According to r2SCAN, Sr2Ir2In (Immm) has a volume of the unit cell of 244.9 Å³ and a number of atoms in the cell of 10.
According to r²SCAN+rVV10, Ge3TeSe2 (P3m1) has a volume of the unit cell (Z = 1) of 145.6 Å³ and a volume per atom of 24.27 Å³.
At the r²SCAN+D3(BJ)-ATM level, Rh3Al4 (R-3m) shows a volume of the unit cell (hexagonal axes, 21 atoms) of 304.2 Å³.
At the PBEsol level, Ni7Ir (Fm-3m) shows a volume of the unit cell (32 atoms) of 350.1 Å³.
According to LDA, Pb (lead) (Fm-3m) has a volume of the unit cell of 115.5 Å³, a number of atoms in the cell of 4 and a volume per atom of 28.87 Å³.
According to MACE-MPA-0 (machine-learned potential), W3Nb (Pm-3n) has a volume of the unit cell of 134.8 Å³ and a number of formula units Z of 2.
At the PBE level, In2AlP2Sb (Imm2) shows a volume of the unit cell (12 atoms) of 329.4 Å³ and a volume per atom of 27.45 Å³.
According to PBE, hexagonal iron selenide (P63/mmc) has a volume of the unit cell (Z = 2) of 63.67 Å³.
According to r2SCAN, TaCrPt14 (P4/mmm) has a volume of the unit cell of 244.2 Å³ and a number of atoms in the cell of 16.
According to rev-vdW-DF2, 3R-WS2 (R3m) has a volume of the unit cell (hexagonal axes) of 162.6 Å³ and a number of formula units Z of 3.
At the r2SCAN level, Y5AgSe3S (Cm) shows a volume of the unit cell (20 atoms) of 477.4 Å³.
According to PBE, NaLiCl2 (P4/mmm) has a volume of the unit cell (4 atoms) of 81.77 Å³.
According to PET-OMAD-S (machine-learned potential), LiHfIrSn (F-43m) has a volume of the unit cell of 261.9 Å³ and a number of atoms in the cell of 16.
According to r²SCAN+rVV10, HgSn7S8 (Pmc21) has a volume of the unit cell of 795.8 Å³ and a number of atoms in the cell of 32.
At the PET-MAD-S 1.6 (machine-learned potential) level, ZrTa2PdZn2 (I4mm) shows a volume of the unit cell (Z = 4) of 401.9 Å³.
According to rev-vdW-DF2, Cu2ZnGeTe4 (I-42m) has a volume of the unit cell (Z = 2) of 455.1 Å³.
At the r²SCAN+rVV10 level, Pb3SnSb2Te4 (R-3m) shows a volume of the unit cell (hexagonal axes, Z = 6) of 1955 Å³.
According to PBEsol, AgAu3Hg4Te4I4 (Pm) has a volume of the unit cell of 519.9 Å³ and a number of atoms in the cell of 16.
According to SCAN, Ba2TiSnO6 (P4/mmm) has a volume of the unit cell (10 atoms) of 133.9 Å³.
According to PBEsol, RbKCa2Sb2 (P4mm) has a volume of the unit cell of 232.8 Å³ and a number of atoms in the cell of 6.
At the SevenNet-0 (machine-learned potential) level, In3GaP4 (P-43m) shows a volume of the unit cell of 199.6 Å³, a number of atoms in the cell of 8 and a volume per atom of 24.96 Å³.
According to r2SCAN, ZrCu2Ag (Fm-3m) has a volume of the unit cell (Z = 4) of 247.0 Å³ and a volume per atom of 15.44 Å³.
According to r²SCAN+rVV10, GeSbSe2Br (R-3m) has a volume of the unit cell (hexagonal axes, Z = 6) of 801.9 Å³ and a volume per atom of 26.73 Å³.
According to PBEsol, MnCu2Ni (P4/mmm) has a volume of the unit cell (Z = 1) of 46.34 Å³.
According to r2SCAN, MnIr3 (Pm-3m) has a volume of the unit cell of 55.66 Å³ and a number of atoms in the cell of 4.
According to PET-OMat-S (machine-learned potential), Ba2STe (P4/mmm) has a volume of the unit cell of 158.0 Å³ and a number of atoms in the cell of 4.
At the AM05 level, MnCoAgGe (F-43m) shows a volume of the unit cell of 214.8 Å³ and a number of atoms in the cell of 16.
At the r2SCAN level, BeB2O4 (Cc) shows a volume of the unit cell of 397.0 Å³, a number of formula units Z of 8 and a volume per atom of 7.090 Å³.
According to r2SCAN, FeIr4In3 (P4/mmm) has a volume of the unit cell (8 atoms) of 127.9 Å³.
At the PET-OMat-S (machine-learned potential) level, Pd8Ge3Si5 (Cm) shows a volume of the unit cell of 501.4 Å³, a number of formula units Z of 2 and a volume per atom of 15.67 Å³.
According to r2SCAN, K2LaYTe4 (P2/m) has a volume of the unit cell (Z = 1) of 300.2 Å³.
According to r2SCAN, CsAc2F7 (Cmmm) has a volume of the unit cell of 465.8 Å³ and a number of atoms in the cell of 20.